DFT results

Ag2SiSn (P4/mmm) was studied in PBEsol, where its volume of the conventional unit cell equals 74.07 Å³ and its number of formula units Z equals 1.
NaZnAl (Pnma) was studied in r2SCAN, where its unit cell volume (12 atoms) equals 239.5 Å³.
Sc2SnSb (R-3m) was studied in OFR2, where its unit cell volume (hexagonal axes) equals 298.2 Å³, its number of atoms in the cell equals 12 and its volume per atom equals 24.85 Å³.
Within r²SCAN+rVV10, TlLaCd3Se5 (P3m1) is found to have a unit cell volume (20 atoms) of 594.6 Å³.
Rb4Zr6CCl18 (C2/m) was studied in r²SCAN+rVV10, where its cell volume (58 atoms) equals 1556 Å³.
C8H11Cl3CuN4O3 (P-1) was studied in r²SCAN+rVV10, where its unit cell volume equals 643.2 Å³, its number of formula units Z equals 2 and its volume per atom equals 10.72 Å³.
Rb2KCu3AsP (R3m) was studied in PET-OMAD-S (machine-learned potential), where its conventional cell volume (hexagonal axes) equals 604.6 Å³, its number of formula units Z equals 3 and its volume per atom equals 25.19 Å³.
Ba2ZnBr6 (Fm-3m) was studied in r2SCAN, where its volume of the unit cell (36 atoms) equals 1081 Å³.
V2PdAuNi8 (P-4m2) was studied in MACE-MPA-0 (machine-learned potential), where its volume of the unit cell (Z = 1) equals 148.1 Å³.
Within PBEsol, LaLuY2O6 (Pm) is found to have a unit cell volume of 137.6 Å³, a number of atoms in the cell of 10 and a volume per atom of 13.76 Å³.
Within r2SCAN, Cd2TeSe (Cm) is found to have a cell volume of 512.0 Å³ and a number of formula units Z of 4.
Within r²SCAN+rVV10, NaAsS2 (P21/c) is found to have a unit cell volume of 363.4 Å³ and a number of atoms in the cell of 16.